amorphous O-Si-N (36.4 at.% Si and 18.2 at.% N, balance O), nitrogen on the oxygen site (NO), site-to-site average; DFT-HSE06 (remark: this method failed its lab check in oxides; a learned potential made the glass; HSE06 spreads holes too much in silica); effective correlation energy U (charge 0): 1.70 eV
amorphous O-Ta (28.6 at.% Ta, balance O), tin replacing tantalum (SnTa), site-to-site average; DFT-HSE06 (remark: this method failed its lab check; a learned potential made the glass); effective correlation energy U (charge -2): -1.49 eV
amorphous WO3, P on O's site, mean over sites; DFT-HSE06 (remark: this method failed its lab check; a learned potential made the glass; only 2 of 6 sites gave a value); effective correlation energy U (charge 0): -0.22 eV
amorphous O-Y (40 at.% Y, balance O), nitrogen interstitial defect (Nᵢ), site-to-site average; DFT-HSE06 (remark: this method failed its lab check; a learned potential made the glass); effective correlation energy U (charge 0): 0.43 eV; effective correlation energy U (charge -1): 1.08 eV; effective correlation energy U (charge -2): -0.80 eV
amorphous O-La-Si (18.2 at.% La and 18.2 at.% Si, balance O), vanadium replacing lanthanum, site-to-site average; DFT-HSE06 (remark: this method failed its lab check; a learned potential made the glass); effective correlation energy U (charge +1): 1.11 eV; effective correlation energy U (charge 0): 1.30 eV
amorphous O-Na-Si (22.2 at.% Na and 22.2 at.% Si, balance O), iron replacing silicon (FeSi), site-to-site average; DFT-HSE06 (remark: this method failed its lab check; a learned potential made the glass; HSE06 spreads holes too much in silica); effective correlation energy U (charge -1): 2.67 eV
amorphous O-Zr-Al (18.2 at.% Zr and 18.2 at.% Al, balance O), sulfur replacing oxygen (SO), site-to-site average; DFT-HSE06 (remark: this method failed its lab check; a learned potential made the glass); effective correlation energy U (charge +1): -1.22 eV
amorphous O-La (40 at.% La, balance O), copper interstitial defect (Cuᵢ), site-to-site average; DFT-HSE06 (remark: this method failed its lab check; a learned potential made the glass); effective correlation energy U (charge +2): 0.81 eV; effective correlation energy U (charge +1): 2.56 eV; effective correlation energy U (charge 0): -0.67 eV